First-principles data

According to GGA-PBEsol, BaSn2O3 (C2/c, monoclinic) has a low-frequency dielectric constant of 18.4.
According to r2SCAN meta-GGA, Ba2Cu2SeSF2 (P4mm, tetragonal) has a low-frequency dielectric constant of 13.2.